formula & symmetry & method & result \\
\hline
ErTaO4 & C2/c & Boltzmann equation in the hybrid HSE06 & HSE06 BTE fraction of phonon thermal conductivity arising from intermode tunneling at 300 K 6.82 %; lattice thermal conductivity anisotropy ratio κ_max/κ_min at 300 K (BTE, HSE06) 1.62; κL along the lowest-κ direction at 300 K (HSE06, BTE) 4.26 W/mK; HSE06-BTE average phonon linewidth normalized by frequency at 300 K 2.20 %; orientation-averaged phonon thermal conductivity at 300 K calculated with the HSE06 hybrid functional 5.76 W/mK \\
SnAsN3 & P2_1, monoclinic & Boltzmann equation in the hybrid HSE06 & HSE06 BTE fraction of phonon thermal conductivity arising from intermode tunneling at 300 K 0.87 %; HSE06 anisotropy ratio (max/min) of the lattice thermal conductivity at 300 K 1.24; HSE06 lattice thermal conductivity along the least conductive direction at 300 K 9.94 W/mK; mean phonon Γ/ω (HSE06, 300 K) 1.1 %; average κL at 300 K (HSE06, BTE) 11.45 W/mK \\